First-principles data

| compound | space group | case | functional | result |
|---|---|---|---|---|
| YMnSb$_{2}$ | P4/nmm | - | DFT-LDA | density of electronic states g(E) within roughly 0.2 eV on either side of the Fermi level 0.910 states/eV per atom; maximum site-projected spin moment 2.965 μB |
| hexagonal MgTe(10$\bar{1}$0) covered by antifluorite Na$_{2}$O(111) | - | - | r²SCAN+rVV10 with HSE06 band edges | ΔE$_{v}$ (Na$_{2}$O relative to MgTe) 0.90 eV; ΔE$_{c}$ (Na$_{2}$O relative to MgTe) 1.38 eV |
| LaRh(BO3)2 | R-3 | - | r2SCAN meta-GGA | shortest B–O distance 1.38 Å; shortest Rh–O distance 2.04 Å; shortest La–O distance 2.45 Å |
| C$_{2}$H$_{6}$Cd | P2$_{1}$/c | - | r²SCAN+rVV10 | number of electrons in occupied 4d states per Cd atom 9.9; DOS-weighted average of E − E$_{VBM}$ over occupied Cd 4d states -7.04 eV; number of electrons in occupied 2p states per C atom 3.8; DOS-weighted average of E − E$_{VBM}$ over occupied C 2p states -3.21 eV; number of electrons in occupied 1s states per H atom 0.7; DOS-weighted average of E − E$_{VBM}$ over occupied H 1s states -5.62 eV |
| Cs$_{2}$MnO$_{4}$ | Pnma | - | r²SCAN+U | hole effective mass along b 3.2 m_0 |
| HgO | P3221 | +2.4% uniaxial strain along [0001] | MACE-MPA-0+D3(BJ) (machine-learned potential) | lowest optical phonon frequency at Γ (imaginary shown as negative) 41.05 cm^-1 |
| Sr2Pd2Ga3 | C2/m | - | r2SCAN meta-GGA | DOS(E$_{F}$) 0.39 per eV per atom |
| FeVCl$_{6}$ | C2/c | - | r²SCAN+U+rVV10 | net spin moment 0.0 μB/atom |